TiWO5 [Pmm2] by PET-OMAD-S (machine-learned potential) → unit-cell volume (14 atoms) 182.2 Å³
wurtzite CdS [P63mc] by Stillinger-Weber (force field) → volume of the conventional unit cell 99.32 Å³, number of formula units Z 2